r2SCAN with HSE06 band edges run on ScWN3 [R3c], magnesium atom occupying a scandium lattice site, host decomposition products as atomic reservoirs finished: defect formation energy at the valence band maximum (q = +3) = -1.36 eV, defect formation energy at the valence band maximum (q = +2) = 0.40 eV, defect formation energy at the valence band maximum (q = -1) = 2.77 eV
r2SCAN+rVV10 with HSE06 band edges run on CH10AlFN2O6P2 [Cmcm], silicon atom occupying an aluminum lattice site, host decomposition products as atomic reservoirs finished: defect formation energy at the valence band maximum (q = +1) = -2.80 eV, defect formation energy at the valence band maximum (q = -1) = 9.41 eV